Computed values

Formula, Space group, Case, Functional, Remark, Formation energy ΔEf with the Fermi level at the center of the bandgap [eV]
α-NaFeO2-type BiKS2, -, "point defect K_i, at the chemical potential limit most favorable to the defect", r2SCAN+rVV10 with HSE06 band edges, -, 1.75
H-type La2Si2O7, P-1, "interstitial O, in the growth that favours it most", r2SCAN with HSE06 band edges, -, 0.34
monoclinic ordered In0.25Ga0.75N, Cm, "point defect V_Ga, 2a site (0.75, 0, 0.09), in equilibrium with the host's decomposition products", r2SCAN with HSE06 band edges, further charges may be stable, 5.91
rutile TiO2, P42/mnm, "Cu on Ti's site, in the growth that favours it most", r2SCAN with HSE06 band edges, further charges may be stable, 1.07